First-principles data

* tetragonal MgAuZn (I4mm, #107): r2SCAN wavelength of the reflectance dip 600 nm, reflectance at the dip 60 %